{"compound": "B6Nb2Sc", "space_group": "#191", "method": "HSE06", "softest optical mode frequency at q = 0 (negative if unstable) [cm⁻¹]": 239.6}
{"compound": "GeInSb2", "space_group": "#166", "system": "in the InSnSb2 lattice", "method": "r²SCAN", "softest optical mode frequency at q = 0 (negative if unstable) [cm⁻¹]": 38.90}
{"compound": "Sn3Ge5", "space_group": "P-4m2", "system": "+1.5% biaxial strain in the (110) plane, other dimensions held", "method": "r²SCAN", "softest optical mode frequency at q = 0 (negative if unstable) [cm⁻¹]": 53.41}
{"compound": "As5In8PSb2", "space_group": "#160", "method": "r²SCAN", "remark": "metallic, and in good metals electrons carry most of the heat; the lattice part leaves out scattering by electrons, so may be too high", "softest optical mode frequency at q = 0 (negative if unstable) [cm⁻¹]": 21.54, "average κ_L at 300 K [W/(m·K)]": 10.64, "in-plane (⊥ c) lattice thermal conductivity at 300 K [W/(m·K)]": 11.53, "phonon thermal conductivity along the c-axis at 300 K [W/(m·K)]": 8.868, "directionally averaged lattice thermal conductivity at 300 K without isotope scattering [W/(m·K)]": 10.67}